Crystal	Symmetry	System	Functional	Remark	Result	experimental value
SiTe	No. 36	ultrathin sheet, 1 ML	rVV10	-	surface EA 4.29 eV	-
Ca₂SrBaS₄	No. 74	-	r²SCAN+rVV10 and r²SCAN	-	Fröhlich α (electrons) 1.68; e⁻ polaron binding energy 65 meV; electron polaron mass 0.60 m0; Fröhlich coupling constant α for holes 2.25; h⁺ polaron binding energy 87 meV; h⁺ polaron eff. mass 1.2 m0	-
GaCr₄V	No. 12	-	r2SCAN meta-GGA	-	elastic modulus c44 99.8 GPa; elastic modulus c55 96.1 GPa; elastic modulus c66 106 GPa; elastic modulus c15 -3.9 GPa; elastic modulus c25 -1.9 GPa; elastic modulus c35 -2.9 GPa	-
Zn4MnTe5	Cm	-	r²SCAN+rVV10	-	bulk modulus B_0 50 GPa	-
Zr₃PtSr₄O₁₂	No. 2	-	r2SCAN meta-GGA	-	elastic modulus c24 4.0 GPa; elastic modulus c25 5.7 GPa; elastic modulus c26 -1.8 GPa; elastic modulus c34 9.2 GPa; elastic modulus c35 -6.2 GPa; elastic modulus c36 -2.4 GPa	-
Co₃NbP₂	No. 11	-	r²SCAN+rVV10	-	cell volume per atom 11.6 A^3/atom	-
MgTl₂F₄	No. 139	-	r2SCAN meta-GGA	-	hole eff. mass (ab plane) 0.93 m0; effective mass of holes in the c direction 15 m0	-
WZ GaAs	-	[0001], [112̄0] shear strain component = +4.5%	GFN1-xTB (tight binding)	-	lowest zone-center optical phonon frequency (negative if imaginary) 47.13 cm⁻¹	-
Ag₃La₂	No. 139	-	r2SCAN meta-GGA	-	plasma frequency 3.67 eV; root-mean-square Fermi velocity 4.06 ×10⁵ m/s; ρ_0λ product 16.4 ×10⁻¹⁶ Ω m²; minimum plasma frequency 3.16 eV; largest intraband plasma frequency 3.90 eV; ρλ product along the best axis 14.6 ×10⁻¹⁶ Ω m²	-
In2SbBi	I-42d	-	PET-OMAD-S (machine-learned potential)	-	lowest zone-center optical phonon frequency (negative if imaginary) 30.03 cm⁻¹	-
CaCu5-type Ni₅La	-	-	r²SCAN, quasi-harmonic to first order	-	average linear CTE at 300 K (r2SCAN) 11.09 ppm/°C; r²SCAN mean coefficient of linear thermal expansion (CLTE) between 300 and 1000 K 11.8 ppm/°C; Grüneisen γ (300 K, r²SCAN) 1.67; α_V B_T (300 K, r²SCAN) 4.75 MPa/K	-
Co₃MoSi₄	No. 146	-	MACE-MPA-0 (machine-learned potential)	-	lowest zone-center optical phonon frequency (negative if imaginary) 149.4 cm⁻¹	-
Ni7Ge	P-6m2	+2.4% biaxial strain in the (0001) plane	HSE06 hybrid DFT	doubtful: the cell isn't fully relaxed	DOS within ~0.2 eV of E_F 0.351 states/eV per atom; degree of spin polarisation around E_F -37.04 %; max. atomic spin moment m_s 1.007 Bohr magnetons; E(ε) − E(0) 56.00 meV/atom; mean biaxial stress (tension positive) 3.902 GPa	-
GaAlY	No. 187	-	GAM	doubtful: it relaxed to a cell whose proportions differ from the given one's by over 8%	lowest zone-center optical phonon frequency (negative if imaginary) 108.7 cm⁻¹	-
Au₄TiHf₃	No. 42	-	HSE06 hybrid DFT	-	DOS within ~0.4 eV of E_F 0.414 states/eV per atom; degree of spin polarisation around E_F 7.34 %; max. atomic spin moment m_s 1.469 Bohr magnetons	-
TiMoN2	I41/amd	-	SevenNet-l3i5 (machine-learned potential)	-	lowest zone-center optical phonon frequency (negative if imaginary) -215.0 cm⁻¹	-
Ir (110)–ML MoSSe (Se side down) interface	-	-	r²SCAN+rVV10	-	unrelaxed work of adhesion 1.873 J/m²; interface distance d 2.292 Å; contact work function 4.838 eV	-
PtSiS	No. 198	-	Slack's formula on r²SCAN+rVV10's elastic constants	-	Slack-model lattice thermal conductivity κ_L at 300 K 14.1 W/m-K	-
SnPtTe	No. 198	(210)-oriented surface, outermost layer Te, subsurface Pt, from the bulk band edges	r2SCAN meta-GGA	-	surface EA 4.72 eV	-
BaNH₁₁B₂	No. 62	-	r²SCAN+SOC	-	spin-orbit-induced spin splitting in the valence band 0.00 meV; spin-splitting coefficient α_VB 0.00 eV Å; conduction-electron spin splitting 0.00 meV; linear spin-splitting coefficient of the conduction band 0.00 eV Å	-
FrCsAgScCl6	F-43m	-	PET-MAD-S 1.6 (machine-learned potential)	-	G_VRH 14.90 GPa; Hill-averaged Young's modulus 38.19 GPa; elastic stiffness c11 51.88 GPa; elastic stiffness c12 17.72 GPa; elastic stiffness c44 13.60 GPa; Poisson's ratio (Voigt–Reuss–Hill average) 0.281	-
C6H11NO2	P-1	+1.5% uniaxial strain along [010], other dimensions held	r²SCAN+D3(BJ)-ATM	doubtful: a label or description may not fit the structure that was computed	electron effective mass m* 2.36 m0	-
SiO₂	No. 122	under uniaxial strain of +3% in the [110] direction	r²SCAN+D3(BJ)	-	lowest zone-center optical phonon frequency (negative if imaginary) 135.8 cm⁻¹; ⟨ε_∞⟩ 2.150; orientationally averaged refractive index in the long-wavelength limit 1.466	unstrained SiO2 (amorphous, fused quartz): refractive index 1.46 (visible); unstrained SiO2 (phase not stated): electronic permittivity 2.3 (square of refractive index)
PuCrCsCl₆	No. 5	-	r²SCAN+U	-	V_zz(Cs) -4.64 ×10²¹ V/m²; asymmetry parameter of the electric field gradient at Cs 0.18; absolute value of the nuclear quadrupole coupling constant of cesium 0.385 MHz; maximum cesium nuclear quadrupole resonance (NQR) frequency 0.082 MHz; V_zz(Cr) -6.35 ×10²¹ V/m²; asymmetry parameter of the electric field gradient at Cr 0.01	-